First-principles data

r²SCAN+rVV10 predicts that Tl₄La₃CeSe₈ [R3̄m, no. 166] has a μ_0M_s of 0.023 T. r²SCAN predicts that Hf3Fe4P4 [Immm] has a μ_0M_s of 0.60 T and a degree of spin polarisation at the Fermi energy of -64 %. r²SCAN+U predicts that Li₂CeCoF₈ [Cmmm, no. 65] has a μ_0M_s of 0.24 T. r²SCAN predicts that Mn3Ni5 [Cmmm] has a μ_0M_s of 0.75 T and a degree of spin polarisation at the Fermi energy of -52 %. r²SCAN gives Fe₃Co₂Ir₃ [Pmmm, no. 47] a μ_0M_s of 1.77 T and a degree of spin polarisation at the Fermi energy of -37 %. r²SCAN gives Ti₅Mn₄Al [P4/mmm, no. 123] a μ_0M_s of 0.19 T and a degree of spin polarisation at the Fermi energy of -56 %. r²SCAN predicts that Zr₆Fe₂Ga [Immm, no. 71] has a μ_0M_s of 0.027 T and a degree of spin polarisation at the Fermi energy of 22 %. r²SCAN gives NbRhPt₄ [Cmmm, no. 65] a μ_0M_s of 0.054 T and a degree of spin polarisation at the Fermi energy of -8 %. r²SCAN gives BaPtNpO₆ [P312, no. 149] a μ_0M_s of 0.079 T. r²SCAN+U+rVV10 predicts that NiMn₂I₆ [C2/m, no. 12] has a μ_0M_s of 0.32 T. r²SCAN predicts that K₂SrNpF₈ [Pmmm, no. 47] has a μ_0M_s of 0.17 T. r²SCAN gives Co₃Ni₂Rh₂ [C2/m, no. 12] a μ_0M_s of 1.28 T and a degree of spin polarisation at the Fermi energy of -59 %. r²SCAN predicts that CoSi₆₄ [P4̄3m, no. 215] has a μ_0M_s of 0.010 T and a degree of spin polarisation at the Fermi energy of -58 %. r²SCAN predicts that Yb₂AmTaO₆ [P2₁/c, no. 14] has a μ_0M_s of 0.51 T and a degree of spin polarisation at the Fermi energy of 100 %. r²SCAN+U gives Sr2CrMoO6 [P21/c] a μ_0M_s of 0.19 T. r²SCAN predicts that La₃CrS₆ [Pnnm, no. 58] has a μ_0M_s of 0.15 T. r²SCAN+rVV10 gives K₂UTiTe₄ [P2/m, no. 10] a μ_0M_s of 0.18 T. r²SCAN predicts that CoInSn₄ [C2/c, no. 15] has a μ_0M_s of 0.064 T and a degree of spin polarisation at the Fermi energy of -10 %. r²SCAN+rVV10 gives PuO₂(O₂)·4H₂O [C2/c, no. 15] a μ_0M_s of 0.15 T. r²SCAN+U+rVV10 predicts that NaAgMnI₄ [I4̄, no. 82] has a μ_0M_s of 0.22 T. r²SCAN+U predicts that Cs₃Rb₂PuO₆ [C2/m, no. 12] has a μ_0M_s of 0.044 T. r²SCAN gives LiAgRhCl₆ [P3̄1c, no. 163] a μ_0M_s of 0.061 T and a degree of spin polarisation at the Fermi energy of -67 %. r²SCAN predicts that CsCl-type FeCo has a μ_0M_s of 2.46 T and a degree of spin polarisation at the Fermi energy of -18 %. Experiment gives it a saturation magnetisation of 2.433 T (wairauite). r²SCAN+rVV10 gives Cs₃Pu₄Br₁₂ [Immm, no. 71] a μ_0M_s of 0.35 T and a degree of spin polarisation at the Fermi energy of 100 %.